* YPt2Al (R-3m): PBEsol volume 19 Å³/atom
* tetragonal CuAgIn2Se4 (I-4, tetragonal): r²SCAN0 volume 26 Å³/atom
* hexagonal Mo2RuAl3 (P63/mmc, hexagonal): r2SCAN volume 14 Å³/atom
* cubic CaSnF6 (Fm-3m, cubic): PBEsol+D3(BJ)-ATM volume 18 Å³/atom
* hexagonal Sc3RuGa2Al3 (P-62m, hexagonal): r2SCAN volume 18 Å³/atom
* orthorhombic Mo3CrB4 (Imm2, orthorhombic): r2SCAN volume 10 Å³/atom
* tetragonal Ag2CuSnSe4 (I-4, tetragonal): MACE-MPA-0 (machine-learned potential) volume 26 Å³/atom
* monoclinic ThTl4Po4 (C2/m, monoclinic): r²SCAN+rVV10 volume 38 Å³/atom
* hexagonal ErNb4Se8 (P-6m2, hexagonal): r²SCAN+rVV10 volume 23 Å³/atom
* trigonal BiTeBr (P3m1, trigonal): r²SCAN+D4 volume 36 Å³/atom
* La2Pt3AuAl4 (P-4m2): r2SCAN volume 20 Å³/atom
* ScAl (P21/m): PET-OMat-S (machine-learned potential) volume 20 Å³/atom
* NbCu7 (Fm-3m): MACE-MPA-0 (machine-learned potential) volume 13 Å³/atom
* orthorhombic SrLaAgS3 (Pnma, orthorhombic): r²SCAN+rVV10 volume 25 Å³/atom
* TaNbNi (Ima2): r2SCAN volume 16 Å³/atom
* Ni5Pd12Pt (C2/m): r2SCAN volume 14 Å³/atom
* LiMo2O3(PO4)2 (P21/m): r²SCAN+U volume 13 Å³/atom
* tetragonal AlB3N4 (P-4m2, tetragonal): GFN1-xTB (tight binding) volume 7 Å³/atom
* orthorhombic ReTiB2 (Amm2, orthorhombic): HSE06 volume 10 Å³/atom
* Nb5Ag (Cmmm), -3% uniaxial strain along [100]: r²SCAN+D3(BJ) volume 17 Å³/atom
* NbCo5 (Cmmm): HSE06 (remark: doubtful: the cell isn't fully relaxed) volume 13 Å³/atom
* PdTe2Br6 (P-1), at 2 GPa: rVV10 volume 30 Å³/atom
* Hg2MgSeTe2 (Cm): LDA volume 31 Å³/atom
* trigonal KLiPuCl6 (P-31c, trigonal): r²SCAN+U volume 30 Å³/atom